First-principles data

compound & symmetry & theory & remark & total spin moment [μB per formula unit] \\
\hline
Co₂MoRu & No. 123 & r2SCAN & - & 0.00 \\
ZrNi2Si3 & I4/mmm & r2SCAN & - & 0.00 \\
Al₄Mn₃Rh & No. 229 & r2SCAN & - & 9.54 \\
Fe3Cr5S12 & P-1 & r2SCAN & - & 10.0 \\
S₃Sc₄Si & No. 139 & r2SCAN & - & 0.00 \\
Au₃K₂Tl & No. 51 & LDA & - & 0.00 \\
CuNa₄O₄ & No. 12 & r2SCAN & - & 1.00 \\
BK₃N₂ & No. 14 & r2SCAN & - & 0.00 \\
HgRaSTe & No. 36 & vdW-DF-cx & - & 0.00 \\
In₂NaRbTe₄ & No. 97 & r²SCAN+rVV10 & - & 0.00 \\
LuWN3 & P212121 & r²SCAN+rVV10 & - & 0.00 \\
CrHf₂N₃ & No. 164 & revPBE & not the ground state & 1.95 \\